Cr3Ag2Se4S2Te (P3) by GGA-PBEsol -> conventional cell volume 218.3 Å³, number of formula units Z 1
CrB-type VB (Cmcm) by r²SCAN -> unit cell volume (Z = 4) 71.76 Å³